{"formula": "HgMgSTe3Zn2", "sg": "#6", "xc": "DFT (PBEsol)", "average bond length from Zn to its 4 closest atoms [angstrom]": 2.596, "average bond length from Hg to its 4 closest atoms [angstrom]": 2.710}